DFT-r2SCAN run on Ca2 Pd3 Y2 [#166] finished: reflectance at 450 nm = 40 %, reflectance at 550 nm = 60 %, reflectance at 633 nm = 62 %, reflectance at 650 nm = 61 %